With DFT-r2SCAN, we obtain for Ta5W4 (space group I4/mmm) a N(EF) with SOC of 0.77 per eV per atom and an E_coh with spin-orbit coupling of 7.64 eV per atom.

With DFT-r2SCAN, we obtain for RhVHf₂ (space group P4/mmm, no. 123) a C11 of 179 GPa, a C12 of 133 GPa, a C13 of 107 GPa, a C33 of 239 GPa, a C44 of 60.8 GPa and a C66 of 72.2 GPa.

Calculations on Na3U2NpS6 (space group C2/m) with DFT-r2SCAN yield a number of 3p electrons per sulfur atom in filled states of 4.7 and a mean energy of the filled sulfur 3p states measured from the Fermi level of -4.04 eV.

Calculations on SnInCa₄P₂ (space group Amm2, no. 38) with r²SCAN+rVV10 yield a G of 19.4 GPa, an elastic modulus (E) of 49.3 GPa, a transverse contraction ratio of 0.27, a ρ of 3.35 g/cm3, a bulk modulus of 35.0 GPa and a universal anisotropy index A^U of 0.47.

Calculations on VAlGd₃S₇ (space group P6₃, no. 173) with DFT-r2SCAN yield a bulk modulus B of 65 GPa.

With DFT-HSE06, we obtain for Al on Zn's site next to Mg on Zn's site in InGaZnO4 (space group P2/m) (an ordered alloy) a defect magnetic moment μ in the q = +1 state of 0 Bohr magnetons.

With DFT-r2SCAN, we obtain for a H interstitial defect in melt-quenched amorphous Ge₃₃.₃₃O₆₆.₆₇ (mean across sites) (remark: the same calculation in HSE06 failed its lab check; a learned potential made the glass) a donor level (0/+) above Ev of 3.31 eV, an acceptor level (-/0) above Ev of 3.00 eV and a transition level (-/+) above Ev of 3.16 eV.

Calculations on CaSr₂BaTe₄ (space group Cmmm, no. 65) with SevenNet-0 (machine-learned potential) yield a heat of formation of -1.76 eV per atom.